DFT results

DFT (r2SCAN) predicts that Ti<sub>2</sub>Pd<sub>3</sub>Sn (P-3m1, No. 164) has an E_above_hull of 74 meV atom⁻¹, an atomisation energy per atom of 4.72 eV per atom, an electronic DOS g(E<sub>F</sub>) of 0.81 per eV per atom, a bare Sommerfeld coefficient of 11.46 mJ/(mol K²), a ρ of 9.00 g/cm³ and a SOC-corrected formation energy of -0.566 eV per atom.